[r²SCAN+rVV10] non-crystalline Ta16Ge14.7O69.3 (remark: a learned potential made the glass): lattice vibrational entropy at 300 K = 2.38 k_B per atom, vibrational zero-point energy = 75.2 meV atom⁻¹
[r²SCAN+rVV10] non-crystalline Si18.3Ge15O66.7 (remark: a learned potential made the glass; the cells have voids): lattice vibrational entropy at 300 K = 1.98 k_B per atom, vibrational zero-point energy = 93.3 meV atom⁻¹
[r²SCAN+rVV10] non-crystalline (Hf0.88Si0.12)O2 (remark: a learned potential made the glass): lattice vibrational entropy at 300 K = 2.35 k_B per atom, vibrational zero-point energy = 72.1 meV atom⁻¹
[r²SCAN+rVV10] non-crystalline Al25.9Hf6.6La6.2O61.3 (remark: a learned potential made the glass): lattice vibrational entropy at 300 K = 2.02 k_B per atom, vibrational zero-point energy = 80.4 meV atom⁻¹